r²SCAN run on orthorhombic cobalt palladium selenide (CoPd₂Se₂) (Ibam) finished: theoretical band gap = 0.0 eV
r2SCAN and HSE06 run on monoclinic CuUO₄ (copper uranate) (P2₁/c) finished: highest polar longitudinal frequency = 852 cm-1
r2SCAN+U run on Zn4Fe4Rh3VO16 (C2/m) finished: shear modulus = 62 GPa, Young's modulus = 168 GPa
r²SCAN run on Ag4InP10 (R3m) finished: mean Bader charge (Ag) = 0.13 e, mean Bader charge (In) = 0.79 e, mean Bader charge (P) = -0.13 e
HSE run on double perovskite Ba₂TmNbO₆, Ba-on-Tm antisite defect (remark: 4f levels left out) finished: transition level above valence band (+1/-1) = 1.27 eV, transition level below conduction band (+1/-1) = 3.23 eV
HSE run on monoclinic potassium sodium chromium fluoride (KNa₂CrF₆) (P2₁/c) finished: theoretical band gap = 6.0 eV
r²SCAN run on PdPtSbO6 (C2/c) finished: largest spin moment within a sphere = 0.59 μB, best other order less best altermagnet = -12 meV per magnetic atom
r2SCAN+rVV10 shifted to the HSE06 gap run on C16H24Cl4N2Pd (C2) finished: refractive index at 589 nm (at 28° from c) = 1.67, refractive index at 589 nm (along b) = 1.76, refractive index at 589 nm (at 22° from a) = 1.79
r2SCAN+rVV10 run on monoclinic copper neptunium iodide (CuNpI₆) (C2/m) finished: cohesive energy = 2.93 eV/atom, density = 5.72 g/cm³, formation energy with spin-orbit coupling = -0.695 eV/atom
HSE run on rhombohedral B₆C (R3̄m) finished: theoretical band gap = 0.1 eV
r²SCAN run on cubic intermetallic Cu₂ZrGa (Fm3̄m) finished: elastic constant (C11) = 178 GPa, elastic constant (C12) = 124 GPa, elastic constant (C44) = 61.6 GPa
GGA-PBEsol run on rhombohedral lead tin sulfide (Pb₃SnS₄) (R3̄m), biaxial ε_∥ = +2.4%, (0001) plane finished: lowest optical phonon at the zone centre (negative if imaginary) = -25.59 cm⁻¹
r2SCAN shifted to the HSE06 gap run on orthorhombic lutetium iron hydride (LuFeH₅) (Cmcm) finished: refractive index at 589 nm (along a) = 2.58, refractive index at 589 nm (along b) = 2.62, refractive index at 589 nm (along c) = 2.74
r²SCAN run on K3Al2(PO4)3 (Pna21) finished: mean Bader basin volume (K) = 20.6 Å³, mean Bader basin volume (Al) = 3.5 Å³, mean Bader basin volume (P) = 2.8 Å³, mean Bader basin volume (O) = 18.5 Å³
r2SCAN+U run on rhombohedral NiPd(BO₃)₂ (R3̄) finished: mean electron effective mass = 7.00 electron masses
HSE run on cubic intermetallic TiNi₂Pb (Fm3̄m) finished: formation energy = -0.2 eV per atom
r²SCAN run on tetragonal cesium protactinium selenide (Cs₃PaSe₈) (I4̄2m) finished: r2SCAN gap without the coupling = 1.52 eV
r2SCAN with the gap of HSE06, with independent particles run on orthorhombic cadmium zinc molybdenum nitride (CdZn₂MoN₄) (Pmn2₁) finished: film's extinction coefficient k at 193 nm = 1.65, film's refractive index n at 193 nm = 2.62
r²SCAN run on monoclinic BaTiO₃ (BTO) (C2/m), neutral O vacancy (site 3 of 3), supercell of 30 atoms finished: mean outward shift of the defect site's first shell of neighbours = 0.592 Å, largest shift of a host atom = 1.198 Å
GGA-PBEsol run on rhombohedral lanthanum zinc platinum oxide (La₂ZnPtO₆) (R3̄) finished: volume = 12 Å³ per atom
r²SCAN run on hexagonal calcium zinc germanide (CaZnGe) (P6̄m2) (remark: metallic, and in good metals electrons carry most of the heat) finished: electronic thermal conductivity by Wiedemann Franz at 300 K = 6.2 W/(m K), bulk over shear modulus = 1.37, longitudinal sound speed = 4.97 km/s, transverse sound speed = 3.02 km/s, mean sound speed = 3.33 km/s, Debye temperature = 355 K, minimum lattice thermal conductivity = 0.78 W/(m K)
PBEsol+DMFT run on tetragonal intermetallic CoPd₃ (I4/mmm) finished: theoretical band gap = 0.0 eV
HSE run on Ba2InZrO6 (Fm-3m) finished: sizes of the largest moments within atomic spheres (O) = 0.18 μB
r2SCAN+rVV10 run on a-Si₀.₅₇Al₀.₃₄B₀.₀₉O₁.₁₉N₀.₃₉₇ (remark: a learned potential made the glass) finished: density = 2.668 g/cm³, Young's modulus = 120.861 GPa, mean coordination of the cations = 3.983, mean bond length = 1.702 Å, formation energy = -2.454 eV/atom